- CaY4N4 in I4/m: r2SCAN volume of the unit cell (18 atoms) 302.8 Å³
- Cu8Ge in I4/mmm: PBEsol unit cell volume (Z = 2) 212.1 Å³
- AuNiCo6In4 in P3m1: MACE-MPA-0 (machine-learned potential) volume of the conventional unit cell 176.8 Å³, number of formula units Z 1, volume per atom 14.73 Å³
- CrInF5 in Immm: MACE-MPA-0 (machine-learned potential) unit cell volume (14 atoms) 224.3 Å³
- CaIr2Si2 in I4/mmm: r2SCAN volume of the unit cell 166.7 Å³, number of formula units Z 2
- HgGaN3O6 in R3: HSE06 volume of the unit cell (hexagonal axes) 503.2 Å³, number of atoms in the cell 33
- FePt in Pm-3m: PBEsol (remark: not the ground state) cell volume V (Z = 1) 27.32 Å³
- Sc6TeS12 in R-3: SOGGA volume of the conventional unit cell (hexagonal axes) 1141 Å³, number of formula units Z 3
- MoTiCSi in R3m: PET-OMat-S (machine-learned potential) unit cell volume (hexagonal axes) 156.5 Å³, number of atoms in the cell 12
- Ba2ScInSnO3 in P4/nmm: r2SCAN unit cell volume (16 atoms) 332.2 Å³, volume per atom 20.76 Å³
- AuTaSe in P2/m: r2SCAN+rVV10 conventional cell volume 925.4 Å³, number of formula units Z 16, volume per atom 19.28 Å³
- tin(II) selenide in Cmcm: vdW-DF-C09 unit cell volume (Z = 4) 212.3 Å³, volume per atom 26.54 Å³
- MnZn5 in P-62m: r2SCAN unit cell volume 85.08 Å³, number of atoms in the cell 6
- La3InB in Pm-3m: r2SCAN+rVV10 unit cell volume (5 atoms) 150.5 Å³
- Ni3Te4 in R-3m: PET-OMAD-S (machine-learned potential) cell volume V (hexagonal axes, Z = 3) 414.1 Å³
- MgZnTe2 in P-4m2: HSE06 unit-cell volume 125.4 Å³, number of atoms in the cell 4